{"formula": "PdNi3Si4", "sg": "Pm", "xc": "PBE", "unit cell volume (Z = 1) [Å³]": 104.1, "volume per atom [Å³]": 13.01}
{"formula": "Sr4Bi2O", "sg": "I4mm", "xc": "SevenNet-l3i5 (machine-learned potential)", "unit cell volume [Å³]": 456.8, "number of formula units Z": 2}
{"formula": "MgIn2Sc3Cu6", "sg": "Immm", "xc": "PET-OMat-S (machine-learned potential)", "unit cell volume [Å³]": 393.3, "number of atoms in the cell": 24}
{"formula": "K2LiCdBr5", "sg": "Cmc21", "xc": "r2SCAN+rVV10", "unit cell volume (Z = 4) [Å³]": 1049}